Task: estimate the r²SCAN+U result for Pr2NiCoO6 (R-3).
Answer: energy separation between the spin-up and spin-down valence band maxima 0.72 eV and energy of the other spin channel's band edge above the conduction band minimum 0.89 eV

Q: What does r²SCAN+U give for Cs2NaMoF6 (Fm-3m)?
A: The energy separation between the spin-up and spin-down valence band maxima is 3.00 eV and the energy of the other spin channel's band edge above the conduction band minimum is 0.00 eV.

Task: estimate the r²SCAN+U result for Zn2CrF6 (P21/c).
Answer: energy separation between the spin-up and spin-down valence band maxima 3.81 eV and energy of the other spin channel's band edge above the conduction band minimum 0.07 eV

Q: What does r²SCAN give for Li5Nb6O18 (P1)?
A: The energy separation between the spin-up and spin-down valence band maxima is 0.01 eV and the energy of the other spin channel's band edge above the conduction band minimum is 2.59 eV.

Task: estimate the r²SCAN+U result for Yb2NpO6 (P42/mnm).
Answer: energy separation between the spin-up and spin-down valence band maxima 0.31 eV and energy of the other spin channel's band edge above the conduction band minimum 1.60 eV

Q: What does r²SCAN+U give for orthorhombic Sc$_{3}$MoO$_{7}$ (C222$_{1}$)?
A: The energy separation between the spin-up and spin-down valence band maxima is 1.06 eV and the energy of the other spin channel's band edge above the conduction band minimum is 0.50 eV.

Task: estimate the r²SCAN result for Sr2AgRuO6 (R3).
Answer: energy separation between the spin-up and spin-down valence band maxima 0.17 eV and energy of the other spin channel's band edge above the conduction band minimum 0.86 eV

Task: estimate the r²SCAN+U+rVV10 result for monoclinic V$_{3}$SBr$_{7}$ (Cm).
Answer: energy separation between the spin-up and spin-down valence band maxima 0.57 eV and energy of the other spin channel's band edge above the conduction band minimum 1.07 eV

Task: estimate the r²SCAN+U result for Cs2VF6 (Immm).
Answer: energy separation between the spin-up and spin-down valence band maxima 2.78 eV and energy of the other spin channel's band edge above the conduction band minimum 0.72 eV

Q: What does r²SCAN+U give for monoclinic LiTl$_{2}$PuBr$_{6}$ (P2$_{1}$/c)?
A: The energy separation between the spin-up and spin-down valence band maxima is 0.56 eV and the energy of the other spin channel's band edge above the conduction band minimum is 1.61 eV.

Task: estimate the r²SCAN+U result for CsGdCoO3 (Cmcm).
Answer: energy separation between the spin-up and spin-down valence band maxima 0.54 eV and energy of the other spin channel's band edge above the conduction band minimum 1.26 eV

Q: What does r²SCAN+U give for trigonal KCeCr$_{2}$O$_{8}$ (P-3m1)?
A: The energy separation between the spin-up and spin-down valence band maxima is 2.79 eV and the energy of the other spin channel's band edge above the conduction band minimum is 0.03 eV.

Q: What does r²SCAN+U give for Mn5Nb(PO4)6 (P1)?
A: The energy separation between the spin-up and spin-down valence band maxima is 0.12 eV and the energy of the other spin channel's band edge above the conduction band minimum is 0.06 eV.

Q: What does r²SCAN+U give for triclinic CuPd$_{3}$O$_{6}$ (P1)?
A: The energy separation between the spin-up and spin-down valence band maxima is 0.06 eV and the energy of the other spin channel's band edge above the conduction band minimum is 0.53 eV.

Q: What does r²SCAN+U give for tetragonal GaCrVO$_{6}$ (P4$_{2}$nm)?
A: The energy separation between the spin-up and spin-down valence band maxima is 0.35 eV and the energy of the other spin channel's band edge above the conduction band minimum is 0.78 eV.

Q: What does r²SCAN give for triclinic Eu$_{2}$GeO$_{4}$(CO$_{3}$) (P-1)?
A: The energy separation between the spin-up and spin-down valence band maxima is 0.15 eV and the energy of the other spin channel's band edge above the conduction band minimum is 3.94 eV.

Q: What does r²SCAN+U give for monoclinic CuPtF$_{6}$ (Cc)?
A: The energy separation between the spin-up and spin-down valence band maxima is 0.08 eV and the energy of the other spin channel's band edge above the conduction band minimum is 0.81 eV.

Q: What does r²SCAN+U give for rhombohedral CoFe$_{3}$Cr$_{2}$(PO$_{4}$)$_{6}$ (R3)?
A: The energy separation between the spin-up and spin-down valence band maxima is 0.02 eV and the energy of the other spin channel's band edge above the conduction band minimum is 1.09 eV.

Task: estimate the r²SCAN result for monoclinic SrIrF$_{6}$ (C2/m).
Answer: energy separation between the spin-up and spin-down valence band maxima 0.25 eV and energy of the other spin channel's band edge above the conduction band minimum 2.47 eV

Q: What does r²SCAN give for tetragonal SrOs$_{2}$F$_{11}$ (I4/mcm)?
A: The energy separation between the spin-up and spin-down valence band maxima is 1.06 eV and the energy of the other spin channel's band edge above the conduction band minimum is 1.79 eV.

Task: estimate the r²SCAN+U+rVV10 result for monoclinic CuMnBr$_{6}$ (C2/m).
Answer: energy separation between the spin-up and spin-down valence band maxima 0.02 eV and energy of the other spin channel's band edge above the conduction band minimum 2.38 eV

Q: What does r²SCAN+U give for monoclinic PbFeMo$_{2}$O$_{8}$ (C2/m)?
A: The energy separation between the spin-up and spin-down valence band maxima is 1.52 eV and the energy of the other spin channel's band edge above the conduction band minimum is 0.18 eV.